Computed values

Crystal	Space group	Theory	Result
RuTe<sub>8</sub>S<sub>7</sub>O<sub>32</sub>	P1, triclinic	r²SCAN	volume of the unit cell (Z = 1) 747.8 Å³
InP	-	GGA-PBEsol	volume of the unit cell 203.2 Å³; number of formula units Z 4; volume per atom 25.40 Å³
AgCu<sub>5</sub>AlSn	R3m, rhombohedral	GGA-PBEsol	volume of the unit cell (hexagonal axes, 24 atoms) 333.7 Å³; volume per atom 13.90 Å³
CsB<sub>2</sub>O<sub>3</sub>F	P3, trigonal	HSE	volume of the unit cell 101.0 Å³; number of atoms in the cell 7; volume per atom 14.43 Å³